DFT results

crystal	space group	system	theory	result
Sr6CdSn(BO3)6	R-3	119Sn Mössbauer spectrum	r²SCAN	isomer shift against CaSnO3 or SnO2 (Sn) 0.03 mm/s; quadrupole splitting (Sn) -0.20 mm/s; field gradient Vzz (Sn) 2.39 ×10²¹ V/m²; field gradient's asymmetry (Sn) 0.00
trigonal BaZnSnF<sub>6</sub>	P3, #143	tin-119 Mössbauer spectra	r²SCAN	isomer shift against CaSnO3 or SnO2 (Sn) 3.94 mm/s; quadrupole splitting (Sn) 1.31 mm/s; field gradient Vzz (Sn) -15.8 ×10²¹ V/m²; field gradient's asymmetry (Sn) 0.00
tetragonal Ba<sub>2</sub>SnBi<sub>4</sub>	I4/mmm, #139	tin-119 Mössbauer spectra	r2SCAN+rVV10	isomer shift against CaSnO3 or SnO2 (Sn) 2.88 mm/s; quadrupole splitting (Sn) -1.54 mm/s; field gradient Vzz (Sn) 18.5 ×10²¹ V/m²; field gradient's asymmetry (Sn) 0.00
tetragonal Ni<sub>7</sub>SnP<sub>2</sub>	I4/mmm, #139	tin-119 Mössbauer spectra	r²SCAN	isomer shift against CaSnO3 or SnO2 (Sn) 1.29 mm/s; quadrupole splitting (Sn) 0.08 mm/s; field gradient Vzz (Sn) -1.00 ×10²¹ V/m²; field gradient's asymmetry (Sn) 0.00
monoclinic TlBiSnTe<sub>3</sub>	P2<sub>1</sub>/m, #11	tin-119 Mössbauer spectra	r2SCAN+rVV10	isomer shift against CaSnO3 or SnO2 (Sn) 2.85 mm/s; quadrupole splitting (Sn) 0.85 mm/s; field gradient Vzz (Sn) -9.17 ×10²¹ V/m²; field gradient's asymmetry (Sn) 0.87
Ag6SnTe4	Fmm2	119Sn Mössbauer spectrum	r2SCAN+rVV10	isomer shift against CaSnO3 or SnO2 (Sn) 3.62 mm/s; quadrupole splitting (Sn) -0.29 mm/s; field gradient Vzz (Sn) 3.36 ×10²¹ V/m²
orthorhombic AgCuSn<sub>2</sub>Se<sub>4</sub>	Fmm2, #42	tin-119 Mössbauer spectra	r2SCAN+rVV10	isomer shift against CaSnO3 or SnO2 (Sn) 2.63 mm/s; quadrupole splitting (Sn) 0.33 mm/s; field gradient Vzz (Sn) -3.58 ×10²¹ V/m²; field gradient's asymmetry (Sn) 0.89
orthorhombic SnIrO<sub>4</sub>	Cmmm, #65	tin-119 Mössbauer spectra	r²SCAN	isomer shift against CaSnO3 or SnO2 (Sn) 0.18 mm/s; quadrupole splitting (Sn) 0.45 mm/s; field gradient Vzz (Sn) -5.22 ×10²¹ V/m²; field gradient's asymmetry (Sn) 0.55
orthorhombic BaSn<sub>2</sub>O<sub>3</sub>	Cmcm, #63	tin-119 Mössbauer spectra	r²SCAN	isomer shift against CaSnO3 or SnO2 (Sn) 2.27 mm/s; quadrupole splitting (Sn) 2.20 mm/s; field gradient Vzz (Sn) -25.8 ×10²¹ V/m²; field gradient's asymmetry (Sn) 0.43
Sc4In3Sn	Pmma	119Sn Mössbauer spectrum	r²SCAN	isomer shift against CaSnO3 or SnO2 (Sn) 1.85 mm/s; quadrupole splitting (Sn) 1.49 mm/s; field gradient Vzz (Sn) -17.3 ×10²¹ V/m²; field gradient's asymmetry (Sn) 0.50
YCuSnTe2Se	Cmcm	119Sn Mössbauer spectrum	r2SCAN+rVV10	isomer shift against CaSnO3 or SnO2 (Sn) 3.79 mm/s; quadrupole splitting (Sn) 0.38 mm/s; field gradient Vzz (Sn) -4.03 ×10²¹ V/m²; field gradient's asymmetry (Sn) 0.91